Compound & Method & Remark & Result \\
\hline
cubic CoSi(100) deposited on tetragonal InGaP$_{2}$(100) [zincblende (110)] & r2SCAN+rVV10 & this method failed a lab check: work of separation & work of separation (WoS) 1.59 J m-2 \\
cubic NaBr(100) deposited on monoclinic Li$_{3}$TaO$_{4}$(001) & r2SCAN+rVV10 & - & work of separation (WoS) 0.516 J m-2; shortest interfacial contact distance 2.38 Å; interface dipole 0.218 eV \\
P213 RuSi(100) on P-4m2 CdZnTe2(100) [zincblende (110)] & r2SCAN+rVV10 & - & work of separation (WoS) 1.17 J m-2; shortest interfacial contact distance 2.65 Å; interface dipole 0.17 eV \\
cubic BaNbO$_{3}$(100) deposited on tetragonal CsN$_{3}$(110) & r2SCAN+rVV10 & this method failed a lab check: work of separation & work of separation (WoS) 0.51 J m-2 \\
film of Ni(111) on TaSi$_{2}$(10$\bar{1}$1) & r2SCAN+rVV10 & this method failed its lab check & interfacial cleavage energy 4.12 J m-2; W$_{adh}$ (upper limit 2 × metal surface energy) 4.12 J m-2; equilibrium wetting angle θ$_{eq}$ 48 degrees \\
trigonal SrMg$_{2}$Sb$_{2}$(0001) deposited on trigonal TiS$_{2}$(0001) & r2SCAN+rVV10 & - & work of separation (WoS) 0.85 J m-2; shortest interfacial contact distance 2.49 Å; interface dipole -2.32 eV \\
rutile-type IrO$_{2}$(100) deposited on cubic Li$_{2}$Te(110), fit 2 & r2SCAN+rVV10 & this method failed a lab check: work of separation & work of separation (WoS) 1.77 J m-2 \\
tetragonal TaRu(101) deposited on SiC(110) (F$\bar{4}$3m) & r2SCAN+rVV10 & this method failed a lab check: work of separation & work of separation (WoS) 5.15 J m-2 \\
hexagonal NbN(10$\bar{1}$0) deposited on bixbyite Lu$_{2}$O$_{3}$(110) & r2SCAN+rVV10 & this method failed a lab check: work of separation & work of separation (WoS) 1.42 J m-2 \\
trigonal SrMg$_{2}$Sb$_{2}$(0001) deposited on tetragonal Bi$_{2}$O$_{2}$Se(103) & r2SCAN+rVV10 & - & work of separation (WoS) 0.89 J m-2; shortest interfacial contact distance 1.97 Å \\
hexagonal Nb$_{3}$S$_{4}$(10$\bar{1}$0) deposited on hexagonal Nb$_{3}$Se$_{4}$(10$\bar{1}$0) & r2SCAN+rVV10 & - & work of separation (WoS) 1.83 J m-2; shortest interfacial contact distance 2.58 Å; contact potential 0.0567 eV \\
Cmc21 Mg2PN3(100) on P63mc BeO(0001)A & r2SCAN+rVV10 & - & work of separation (WoS) 1.67 J m-2; shortest interfacial contact distance 1.63 Å; interface dipole -0.07 eV \\
P42/mnm RuO2(100) on I41/amd ZrSiO4(110), fit 2 & r2SCAN+rVV10 & this method failed a lab check: work of separation & work of separation (WoS) 1.86 J m-2 \\
Fm-3m Al(100) on Fd-3m CoCr2O4(110) & r2SCAN+rVV10 & this method failed a lab check: work of separation & work of separation (WoS) 2.22 J m-2 \\
film of CuAu(101) on TiN(110) & r2SCAN+rVV10 & - & interfacial cleavage energy 2.32 J m-2; W$_{adh}$ (upper limit 2 × metal surface energy) 2.32 J m-2; equilibrium wetting angle θ$_{eq}$ 49 degrees; interfacial separation 2.23 Å \\
tetragonal Sn(110) deposited on tetragonal Ti$_{5}$Te$_{4}$(110) & r2SCAN+rVV10 & - & work of separation (WoS) 0.852 J m-2; shortest interfacial contact distance 2.89 Å; contact potential 0.727 eV \\
trigonal Sc$_{2}$C(01$\bar{1}$1) deposited on trigonal Li$_{2}$ZrF$_{6}$(10$\bar{1}$0) & r2SCAN+rVV10 & this method failed a lab check: work of separation & work of separation (WoS) 0.69 J m-2 \\
trigonal Ag$_{2}$BaS$_{2}$(0001) deposited on orthorhombic MoO$_{3}$(100) & r2SCAN+rVV10 & - & work of separation (WoS) 0.40 J m-2; shortest interfacial contact distance 2.35 Å; interface dipole -1.26 eV \\
orthorhombic Ti$_{9}$Se$_{2}$(010) deposited on rhombohedral RbLaSe$_{2}$(10$\bar{1}$1) & r2SCAN+rVV10 & this method failed a lab check: work of separation & work of separation (WoS) 0.972 J m-2 \\
trigonal Rb$_{2}$PtC$_{2}$(10$\bar{1}$0) deposited on rhombohedral Sb$_{2}$TeSe$_{2}$(0001) & r2SCAN+rVV10 & - & work of separation (WoS) 0.356 J m-2; shortest interfacial contact distance 3.65 Å \\
P-62m TaN(10-11) on Pm-3m CsPbF3(100) & r2SCAN+rVV10 & this method failed a lab check: work of separation & work of separation (WoS) 1.25 J m-2 \\
half-Heusler YNiSb(100) deposited on orthorhombic perovskite BaTiO$_{3}$(100) & r2SCAN+rVV10 & - & work of separation (WoS) 1.63 J m-2; shortest interfacial contact distance 1.80 Å; interface dipole -0.25 eV \\
Fm-3m Al(100) on P4/nmm BiOCl(001) & r2SCAN+rVV10 & this method failed a lab check: work of separation & work of separation (WoS) 0.269 J m-2 \\
cubic LaPt$_{2}$(110) deposited on face-centered cubic Au(111) & r2SCAN+rVV10 & - & work of separation (WoS) 2.52 J m-2; shortest interfacial contact distance 2.60 Å; contact potential -2.13 eV \\
orthorhombic perovskite NdScO$_{3}$(100) deposited on orthorhombic perovskite BaTiO$_{3}$(010), fit 2 & r2SCAN+rVV10 & - & work of separation (WoS) 2.75 J m-2; shortest interfacial contact distance 2.03 Å; interface dipole 0.0911 eV \\
orthorhombic CaAg(010) deposited on cubic MgAg(110), fit 2 & r2SCAN+rVV10 & - & work of separation (WoS) 1.51 J m-2; shortest interfacial contact distance 2.91 Å; contact potential -1.32 eV \\
trigonal Si$_{3}$N$_{4}$(10$\bar{1}$0) deposited on cubic ZnS(110) & r2SCAN+rVV10 & - & work of separation (WoS) 1.74 J m-2; shortest interfacial contact distance 1.98 Å; interface dipole -0.94 eV \\
3C-Ag(111) deposited on palmierite-type Sr$_{3}$V$_{2}$O$_{8}$(0001) & r2SCAN+rVV10 & this method failed a lab check: work of separation & work of separation (WoS) 0.555 J m-2 \\
hexagonal LaGa$_{2}$(10$\bar{1}$2) deposited on cubic TiC(100) & r2SCAN+rVV10 & - & work of separation (WoS) 2.23 J m-2; shortest interfacial contact distance 2.00 Å; contact potential -0.583 eV \\
film of Cu(111) on N-terminated tungsten carbide-type TaN(10$\bar{1}$2) & r2SCAN+rVV10 & - & interfacial cleavage energy 2.02 J m-2; W$_{adh}$ (upper limit 2 × metal surface energy) 2.02 J m-2; equilibrium wetting angle θ$_{eq}$ 84.8 degrees; interfacial separation 1.56 Å \\
cubic PbTiO$_{3}$(100) deposited on B1 MgO(100) & r2SCAN+rVV10 & - & work of separation (WoS) 0.80 J m-2; shortest interfacial contact distance 1.89 Å; interface dipole 0.50 eV \\
cubic BaNbO$_{3}$(100) deposited on monoclinic MoO$_{2}$(010) & r2SCAN+rVV10 & - & work of separation (WoS) 1.77 J m-2; shortest interfacial contact distance 2.46 Å; contact potential -3.78 eV \\